Calculated properties

Compound & Space group & System & Theory & Electronic heat capacity coefficient γ [mJ/(mol K²)] \\
\hline
Co₇W & Fm3̄m & - & PBEsol+DMFT & 67.296 \\
CoGe (cobalt monogermanide) & P6₃/mmc & - & PBEsol+DMFT & 3.448 \\
Ni2CuAl5 & P2 & on the lattice of Ni2AgAl5 & PBEsol+DMFT & 7.032 \\
PdMn₆Fe & Pmm2 & - & PBEsol+DMFT & 41.928 \\
In₂NiIr₂Zr₃Mg & Amm2 & - & PBEsol+DMFT & 18.135 \\
NiScGe & P6₃mc & in the unit cell of ScNiSn & PBEsol+DMFT & 9.972 \\
PtVTi₂N & P4/mmm & biaxial ε∥ = -1.5%, (110) plane & PBEsol+DMFT & 10.770 \\
Al₆Ru₂Nb & Fmmm & - & PBEsol+DMFT & 27.981 \\
VGdO₃ & Pm3̄m & in the unit cell of PrVO₃ & PBEsol+DMFT & 23.710 \\
WIrRh3Ni3 & P-4m2 & - & PBEsol+DMFT & 45.792 \\
MoVSe₃Te & Cm & - & PBEsol+DMFT & 8.046 \\
Al₄Rh₃ & R3̄m & - & PBEsol+DMFT & 8.519 \\
Co2Pd2Pt & I4mm & - & PBEsol+DMFT & 109.75 \\
CoPtNi2 & I-4m2 & (100) surface, 7.2 Å film & PBEsol+DMFT & 116.92 \\
Ni₄La₂P₃ & I4̄m2 & - & PBEsol+DMFT & 6.552 \\
CrV₂B₆ & P6/mmm & (101̄0) face, thickness t = 17.8 Å & PBEsol+DMFT & 15.768 \\